r²SCAN+rVV10 run on C9H11Cl3N2O5 [No. 2] finished: C 2p orbital occupancy per atom = 2.6, mean energy of the filled carbon 2p states measured from the valence band edge = -4.58 eV, H 1s orbital occupancy per atom = 0.6, mean energy of the filled hydrogen 1s states measured from the valence band edge = -5.72 eV, O 2p orbital occupancy per atom = 4.6, mean energy of the filled oxygen 2p states measured from the valence band edge = -3.09 eV
DFT-HSE06 run on ordered Cd0.2Mg0.8S0.2Te0.8 [No. 44] finished: cell volume per atom = 32 Å³/atom
DFT-HSE06 run on CoRhBaP2 [No. 119], on the lattice of BaRhCoAs2 finished: magnetic moment = 0.2 μ_B/atom
DFT-r2SCAN run on Pb7TeO13 [No. 160] finished: cell volume per atom = 15 Å³/atom
optB88-vdW run on Bi2AgIrO8 [No. 10], Te_Bi defect, 1 in 4 (remark: doubtful: it includes the strain energy of another functional's geometry) finished: ΔE_sub = 1.1 eV
DFT-r2SCAN run on Ga10MnLa2 [No. 139] finished: E_form = -0.5 eV atom⁻¹
DFT-r2SCAN run on LaPb2SbO6 [No. 148] finished: in-plane (ab) hole effective mass = 2.1 m_e, c-axis hole effective mass = 1.0 m_e
DFT-r2SCAN run on Re2Ta3C [No. 213] finished: density ρ = 17.34 g/cm^3, E_hull (compound itself excluded from the hull) = 221 meV per atom, cohesion energy = 8.11 eV atom⁻¹, density of states at the Fermi energy = 0.86 per eV per atom
r²SCAN with spin–orbit coupling run on α-PbO2-type germanium oxide, p-type conduction finished: Seebeck coefficient (1e+18 cm⁻³ doping, 300 K) = 686 μV K⁻¹, Seebeck coefficient (1e+19 cm⁻³ doping, 300 K) = 488 μV K⁻¹, Seebeck coefficient (1e+20 cm⁻³ doping, 300 K) = 296 μV K⁻¹, Seebeck coefficient (1e+21 cm⁻³ doping, 300 K) = 141 μV K⁻¹
Boltzmann equation in r²SCAN+rVV10, with P's mass set to 74.9 run on SnBeP2 [No. 122], temperature: 300, grain: 20, mass of: P, mass: 74.9 finished: direction-averaged κL (20 nm grains, 300 K, r²SCAN phonon BTE, one element's mass changed) = 4.43 W/(m K)
r²SCAN+rVV10 with HSE06 band edges run on PbS(100) (Fm-3m) with a LiO(10-10) (P63/mmc) overlayer finished: valence band discontinuity ΔEv (positive if higher in LiO) = -0.76 eV
DFT-r2SCAN run on In2AuPd3Ca2 [No. 156] finished: Ca-3d N(EF) per eV per Ca atom = 0.29, Pd-4d N(EF) per eV per Pd atom = 0.18, Au-5d N(EF) per eV per Au atom = 0.072, In-5s N(EF) per eV per In atom = 0.071, In-5p N(EF) per eV per In atom = 0.73
DFT-r2SCAN run on Ga2MgSe2Te2 [No. 5] finished: cell volume per atom = 29 Å³/atom
DFT-r2SCAN run on SnIn2O5 [No. 62] finished: B0 = 178 GPa
DFT-r2SCAN run on ZnCu2Ge2 [No. 164] finished: magnetic moment = 0.0 μ_B/atom
AFQMC on cohesion (with the RPA's size correction) run on β-moly disilicide finished: AFQMC cohesive energy = 5.93 eV atom⁻¹, relative correlation contribution to the cohesive energy = 72 %